Simulation summary

r2SCAN+U+rVV10 gives Fr₂MoCl₆ in Fm3̄m, cubic a Vzz(Cl) of 11.5 ×10²¹ V/m², an electric field gradient asymmetry η at the chlorine nucleus of 0.36, an unsigned quadrupole coupling constant (QCC) of Cl of 22.8 MHz and a highest Cl NQR frequency of 11.6 MHz.
r2SCAN+rVV10 gives Ba3SrAu2 in C2/m a Vzz(Sr) of 1.08 ×10²¹ V/m², an unsigned quadrupole coupling constant (QCC) of Sr of 8.00 MHz and a highest Sr NQR frequency of 1.33 MHz.
r2SCAN meta-GGA gives CaYAg₄ in Cmmm, orthorhombic a Vzz(Ca) of 0.57 ×10²¹ V/m², an electric field gradient asymmetry η at the calcium nucleus of 0.25, an unsigned quadrupole coupling constant (QCC) of Ca of 0.560 MHz, a highest Ca NQR frequency of 0.119 MHz, a Vzz(Y) of 0.31 ×10²¹ V/m² and an electric field gradient asymmetry η at the yttrium nucleus of 0.77.
r2SCAN+rVV10 gives MgPb₂As₂ in Cmc2₁, orthorhombic a Vzz(Mg) of -0.39 ×10²¹ V/m², an electric field gradient asymmetry η at the magnesium nucleus of 0.65, an unsigned quadrupole coupling constant (QCC) of Mg of 1.86 MHz and a highest Mg NQR frequency of 0.520 MHz.
r2SCAN+rVV10 predicts that dichloroquinacridone in P1̄, triclinic has a Vzz(O) of -15.3 ×10²¹ V/m², an electric field gradient asymmetry η at the oxygen nucleus of 0.24, an unsigned quadrupole coupling constant (QCC) of O of 9.50 MHz, a highest O NQR frequency of 2.82 MHz, a Vzz(N) of -6.69 ×10²¹ V/m² and an electric field gradient asymmetry η at the nitrogen nucleus of 0.34.
r2SCAN meta-GGA predicts that Mg4Rh7Ge6 in Im-3m has a Vzz(Mg) of 2.40 ×10²¹ V/m², an electric field gradient asymmetry η at the magnesium nucleus of 0.00, an unsigned quadrupole coupling constant (QCC) of Mg of 11.6 MHz, a highest Mg NQR frequency of 3.47 MHz, a Vzz(Ge) of -2.17 ×10²¹ V/m² and an electric field gradient asymmetry η at the germanium nucleus of 0.00.
r2SCAN meta-GGA gives Mg₂UO₂(PO₄)₂ in C2/m, monoclinic a Vzz(Mg) of 1.99 ×10²¹ V/m², an electric field gradient asymmetry η at the magnesium nucleus of 0.38, an unsigned quadrupole coupling constant (QCC) of Mg of 9.60 MHz, a highest Mg NQR frequency of 2.80 MHz, a Vzz(U) of 65.6 ×10²¹ V/m² and an electric field gradient asymmetry η at the uranium nucleus of 0.35.
r2SCAN meta-GGA predicts that Sr2Pd4Sn3Ge in P-4m2 has a Vzz(Sr) of 0.78 ×10²¹ V/m², an electric field gradient asymmetry η at the strontium nucleus of 0.59, an unsigned quadrupole coupling constant (QCC) of Sr of 5.77 MHz, a highest Sr NQR frequency of 0.934 MHz, a Vzz(Ge) of -8.43 ×10²¹ V/m² and an electric field gradient asymmetry η at the germanium nucleus of 0.00.
r2SCAN meta-GGA predicts that Mn₇GaN₂ in P4/mmm, tetragonal has a Vzz(Ga) of 0.48 ×10²¹ V/m², an electric field gradient asymmetry η at the gallium nucleus of 0.00, an unsigned quadrupole coupling constant (QCC) of Ga of 1.99 MHz, a highest Ga NQR frequency of 0.997 MHz, a Vzz(N) of -0.51 ×10²¹ V/m² and an electric field gradient asymmetry η at the nitrogen nucleus of 0.00.
r2SCAN meta-GGA gives Zr₆Ti₄Al₃Sb₃ in P6̄2m, hexagonal a Vzz(Ti) of -1.45 ×10²¹ V/m², an electric field gradient asymmetry η at the titanium nucleus of 0.00, an unsigned quadrupole coupling constant (QCC) of Ti of 8.68 MHz, a highest Ti NQR frequency of 1.86 MHz, a Vzz(Al) of 2.27 ×10²¹ V/m² and an electric field gradient asymmetry η at the aluminum nucleus of 0.29.
r2SCAN+U predicts that Li2FeW2O8 in P-1 has a Vzz(Li) of 0.047 ×10²¹ V/m², an electric field gradient asymmetry η at the lithium nucleus of 0.70, an unsigned quadrupole coupling constant (QCC) of Li of 0.046 MHz, a highest Li NQR frequency of 0.025 MHz, a Vzz(Fe) of 16.1 ×10²¹ V/m² and an electric field gradient asymmetry η at the iron nucleus of 0.21.
r2SCAN meta-GGA gives ordered Ta₁.₅Nb₁.₅Pd in C2/m, monoclinic a Vzz(Pd) of -4.02 ×10²¹ V/m², an electric field gradient asymmetry η at the palladium nucleus of 0.28, an unsigned quadrupole coupling constant (QCC) of Pd of 64.1 MHz and a highest Pd NQR frequency of 19.0 MHz.
r2SCAN+rVV10 gives C₃₀H₂₂Cl₂N₂O₄Pt in P1̄, triclinic a Vzz(N) of 3.79 ×10²¹ V/m², an electric field gradient asymmetry η at the nitrogen nucleus of 0.92, an unsigned quadrupole coupling constant (QCC) of N of 1.87 MHz, a highest N NQR frequency of 1.83 MHz, a Vzz(Cl) of 20.5 ×10²¹ V/m² and an electric field gradient asymmetry η at the chlorine nucleus of 0.10.
r2SCAN meta-GGA predicts that LaPd2Al3 in P6/mmm has a Vzz(La) of 9.90 ×10²¹ V/m², an electric field gradient asymmetry η at the lanthanum nucleus of 0.00, an unsigned quadrupole coupling constant (QCC) of La of 49.3 MHz, a highest La NQR frequency of 10.6 MHz, a Vzz(Al) of -1.61 ×10²¹ V/m² and an electric field gradient asymmetry η at the aluminum nucleus of 0.08.
r2SCAN meta-GGA predicts that Eu₃MgTa₂O₉ in P3̄m1, trigonal has a Vzz(Mg) of -0.129 ×10²¹ V/m², an electric field gradient asymmetry η at the magnesium nucleus of 0.00, an unsigned quadrupole coupling constant (QCC) of Mg of 0.619 MHz, a highest Mg NQR frequency of 0.186 MHz, a Vzz(Ta) of 2.26 ×10²¹ V/m² and an electric field gradient asymmetry η at the tantalum nucleus of 0.00.
r2SCAN meta-GGA predicts that RaPb₂AtF₅ in P4/nmm, tetragonal has a Vzz(Ra) of -2.29 ×10²¹ V/m², an electric field gradient asymmetry η at the radium nucleus of 0.00, a Vzz(At) of 1.20 ×10²¹ V/m² and an electric field gradient asymmetry η at the astatine nucleus of 0.00.
r2SCAN meta-GGA predicts that Pb₂ScUS₆ in P2₁/c, monoclinic has a Vzz(Pb) of 10.0 ×10²¹ V/m², an electric field gradient asymmetry η at the lead nucleus of 0.93, a Vzz(Sc) of 0.44 ×10²¹ V/m², an electric field gradient asymmetry η at the scandium nucleus of 0.46, an unsigned quadrupole coupling constant (QCC) of Sc of 2.33 MHz and a highest Sc NQR frequency of 0.489 MHz.
r2SCAN meta-GGA gives Sr₂CaAg₂ in P4/mbm, tetragonal a Vzz(Sr) of -2.48 ×10²¹ V/m², an electric field gradient asymmetry η at the strontium nucleus of 0.92, an unsigned quadrupole coupling constant (QCC) of Sr of 18.3 MHz, a highest Sr NQR frequency of 2.83 MHz, a Vzz(Ca) of 0.92 ×10²¹ V/m² and an electric field gradient asymmetry η at the calcium nucleus of 0.00.
r2SCAN+rVV10 predicts that KPbGeBr₅ in C2/c, monoclinic has a Vzz(Ge) of -5.11 ×10²¹ V/m², an electric field gradient asymmetry η at the germanium nucleus of 0.35, an unsigned quadrupole coupling constant (QCC) of Ge of 24.2 MHz and a highest Ge NQR frequency of 3.99 MHz.
r2SCAN meta-GGA predicts that La3Ga5GeO14 in P321 has a Vzz(La) of 12.7 ×10²¹ V/m², an electric field gradient asymmetry η at the lanthanum nucleus of 0.92, an unsigned quadrupole coupling constant (QCC) of La of 63.3 MHz, a highest La NQR frequency of 12.3 MHz, a Vzz(Ge) of -2.33 ×10²¹ V/m² and an electric field gradient asymmetry η at the germanium nucleus of 0.00.
r2SCAN+rVV10 predicts that Cs₂LiInSb₂ in Ibam, orthorhombic has a Vzz(Cs) of -1.98 ×10²¹ V/m², an electric field gradient asymmetry η at the cesium nucleus of 0.56, an unsigned quadrupole coupling constant (QCC) of Cs of 0.164 MHz, a highest Cs NQR frequency of 0.034 MHz, a Vzz(Li) of 0.069 ×10²¹ V/m² and an electric field gradient asymmetry η at the lithium nucleus of 0.96.
r2SCAN meta-GGA predicts that MgInSn4 in P21/c has a Vzz(Mg) of -0.84 ×10²¹ V/m², an electric field gradient asymmetry η at the magnesium nucleus of 0.15, an unsigned quadrupole coupling constant (QCC) of Mg of 4.06 MHz, a highest Mg NQR frequency of 1.21 MHz, a Vzz(In) of -6.53 ×10²¹ V/m² and an electric field gradient asymmetry η at the indium nucleus of 0.24.
r2SCAN meta-GGA gives V₂Pd₈Ge in Immm, orthorhombic a Vzz(V) of -1.74 ×10²¹ V/m², an electric field gradient asymmetry η at the vanadium nucleus of 0.47, an unsigned quadrupole coupling constant (QCC) of V of 2.19 MHz, a highest V NQR frequency of 0.459 MHz, a Vzz(Ge) of 7.59 ×10²¹ V/m² and an electric field gradient asymmetry η at the germanium nucleus of 0.61.
r2SCAN meta-GGA predicts that Y₂Mg₂Ag in I4/mmm, tetragonal has a Vzz(Y) of -0.70 ×10²¹ V/m², an electric field gradient asymmetry η at the yttrium nucleus of 0.00, a Vzz(Mg) of -0.41 ×10²¹ V/m², an electric field gradient asymmetry η at the magnesium nucleus of 0.00, an unsigned quadrupole coupling constant (QCC) of Mg of 1.99 MHz and a highest Mg NQR frequency of 0.598 MHz.